Simulation summary

DFT-r2SCAN run on Sr2Pd4Ga3Bi (P-4m2) finished: energy above the hull (EAH) = 125 meV per atom, cohesive energy E_c = 3.78 eV atom⁻¹, DOS(E_F) = 0.41 per eV per atom, unrenormalised electronic heat capacity coefficient = 9.6 mJ/(mol K²), mass density = 7.96 g/cm3, ΔH_f (incl. SOC) = -0.689 eV atom⁻¹